Task: estimate the HSEsol+SOC result for a tetragonal TaNbPd(100) slab (space group P4/nmm, tetragonal) (8.2 Å film).
Answer: mean density of states in a window of roughly ±0.2 eV centred on EF 0.607 states/eV per atom

Task: estimate the OFR2 result for ScHfV2P2 (space group I4mm).
Answer: mean density of states in a window of roughly ±0.2 eV centred on EF 0.388 states/eV per atom

Task: estimate the r2SCAN+rVV10 result for tetragonal CoPdSi (space group P4/nmm, tetragonal).
Answer: mean density of states in a window of roughly ±0.2 eV centred on EF 0.682 states/eV per atom

Task: estimate the PBEsol result for tetragonal ZrNbGa (space group I4/mmm, tetragonal) (+3% uniaxial strain along [110]).
Answer: mean density of states in a window of roughly ±0.2 eV centred on EF 0.838 states/eV per atom, energy difference ΔE with respect to the unstrained lattice 12.25 meV atom⁻¹ and uniaxial stress (+ tensile, − compressive) 7.198 GPa